First-principles data

| formula | space group | theory | remark | result |
|---|---|---|---|---|
| Ba₂SiO₃S | R3̄m | DFT (PBE) | - | total spin moment 0.00 μB per formula unit |
| MnCoFe₂Pt₄Pd₂Ni₂ | Pm | OFR2 | another spin order may be lower | net moment per formula unit 14.47 μB |
| AcTaO₄ | Cmc2₁ | DFT (r2SCAN) | - | net moment 0.00 μB/formula unit |
| WCr₂PtC | P4/mmm | hybrid DFT (HSE06) | - | net magnetic moment 0.00 μB/formula unit |
| Co2Pt3PdNi2 | Pmm2 | optB88-vdW | another spin order may be lower | total magnetic moment per formula unit 6.73 μB |
| Ru2Co4PtGe2Si2 | P3m1 | MS2 | another spin order may be lower | total magnetic moment 3.87 μB per formula unit |
| PtFe | I4₁/amd | DFT-LDA | - | net magnetic moment 3.20 μB/formula unit |
| GdFeO3-type LaVO₃ | - | DFT-LDA | other calculations of this phase find no net moment | total magnetic moment per formula unit 1.97 μB |
| K2Sc6Se6S3 | P2/m | DFT (r2SCAN) | - | magnetic moment 0.00 μB per formula unit |
| KMn₄Se₈ | R3̄m | DFT (r2SCAN) | - | net moment per formula unit 13.0 μB |
| NiRhF₆ | R3̄ | DFT (r2SCAN) | - | magnetic moment 3.00 μB per formula unit |
| BaAu₅ | P6/mmm | revTPSS | - | magnetic moment per formula unit 0.00 μB |
| Cs₂AgGeBr₄Cl₂ | P4/mmm | r²SCAN+rVV10 | - | magnetic moment 0.00 μB/formula unit |
| Ba₂Cu₂CoO₂Se₂ | I4/mmm | DFT (PBEsol) | another spin order may be lower | net magnetic moment 2.08 μB/formula unit |
| MnSn2 | I4/mcm | DFT (PBEsol) | other calculations of this phase find no net moment | net magnetic moment per formula unit 1.98 μB |
| Zr₂VSe₃Te₃ | P3m1 | DFT (PBEsol) | another spin order may be lower | magnetic moment per formula unit 1.18 μB |